Mg2Ti9Co2I5 [P-4m2] by r²SCAN -> formation enthalpy -0.52 eV atom⁻¹
Cu5Si [Amm2] by r²SCAN (remark: metallic, and in good metals electrons carry most of the heat) -> bulk/shear modulus ratio 3.43, speed of longitudinal sound waves 5.22 km s⁻¹, transverse speed of sound 2.39 km s⁻¹, mean sound velocity v_m 2.69 km s⁻¹, Θ_D 354 K, minimum lattice thermal conductivity κ_min 1.1 W/m·K
Y2AgHg [Fm-3m] by r²SCAN -> computed energy band gap 0.00 eV
V14MoAl [Cmmm] by r²SCAN -> partial DOS of V 3d states at E_F per eV and V atom 0.95, partial DOS of Mo 4d states at E_F per eV and Mo atom 0.39, partial DOS of Al 3p states at E_F per eV and Al atom 0.26
B3 ZnO, 300 K by r²SCAN -> cubic force at classical thermal amplitudes (% of harmonic) 23, percent of heat-carrying phonon scattering due to four-phonon processes 14, wave-like tunneling share of κ_L in percent 1
NaAu2Ga4 [Pnma] by r²SCAN -> mean atoms-in-molecules (AIM) charge on Na 0.85 e, mean atoms-in-molecules (AIM) charge on Au -1.08 e, mean atoms-in-molecules (AIM) charge on Ga 0.33 e
In2TeS5 [P1], electrons in the conduction band by r2SCAN+SOC -> thermoelectric power at 600 K and a carrier density of 1e+18 cm⁻³ -668 μV/K, thermoelectric power at 600 K and a carrier density of 1e+19 cm⁻³ -470 μV/K, thermoelectric power at 600 K and a carrier density of 1e+20 cm⁻³ -274 μV/K, thermoelectric power at 600 K and a carrier density of 1e+21 cm⁻³ -95 μV/K
TaFeSi2 [Immm] by r²SCAN -> largest site-resolved magnetic moment 1.18 Bohr magnetons, magnetisation μ_0M 0.00 T, absolute DOS spin polarization at E_F 0.00 %, energy by which FM order is favored over the best competing order -33 meV per magnetic atom
AuCoP [F-43m] by WC -> density of states within about 0.2 eV of the Fermi energy 0.591 states/eV per atom, ⟨v_F⟩ 4.500 10⁵ m/s, spin polarization ratio near the Fermi energy -2.48 %, largest atomic spin magnetic moment 1.146 Bohr magnetons
TiAgZn2 [Fm-3m] by HSE12 -> computed energy band gap 0.00 eV
Sr2Cu3InGe4 [P-4m2] by r²SCAN -> minimum copper–germanium bond distance d_min 2.46 Å, minimum indium–germanium bond distance d_min 2.69 Å, minimum strontium–germanium bond distance d_min 3.26 Å
MgZn2MoN4 [I-42m] by r2SCAN shifted to the HSE06 gap -> n_o(589 nm) 2.61, refractive index for 589 nm light polarised parallel to the c-axis 2.75
Mg2Pt3Al [Cmmm] by r²SCAN -> interband part of Im ε(ω) at a photon energy of 3 eV 11, interband part of Im ε(ω) at a photon energy of 5 eV 5.2
Y6AgAl2 [Immm] by r²SCAN -> shear elastic modulus 29.5 GPa, Young modulus 74.4 GPa, Poisson's ratio 0.26, calculated density 4.60 g/cc, inverse volume compressibility 51.7 GPa, universal elastic anisotropy index 0.29
a-Co55Si19B16Ta10 by r²SCAN (remark: a learned potential made the glass) -> mass density (ρ) 8.942 g/cc, formation energy -0.165 eV atom⁻¹
Zr3Rh4Cu [Pmmm] by r²SCAN -> interband part of Im ε(ω) at a photon energy of 0.5 eV 27, interband part of Im ε(ω) at a photon energy of 0.75 eV 28, interband part of Im ε(ω) at a photon energy of 1 eV 28, interband part of Im ε(ω) at a photon energy of 1.25 eV 22, interband part of Im ε(ω) at a photon energy of 1.5 eV 22, interband part of Im ε(ω) at a photon energy of 2 eV 22